Calculated properties

Sr-Ca-Mg-Al compound SrCaMgAl₇ (P4̄m2, No. 115) by PET-OMat-S (machine-learned potential) -> unit cell volume 448.5 Å³, number of atoms in the cell 20
Sn₄BN₃ (Pm3̄m, No. 221) by hybrid DFT (HSE06) -> cell volume V 109.9 Å³, number of formula units Z 1, volume per atom 13.73 Å³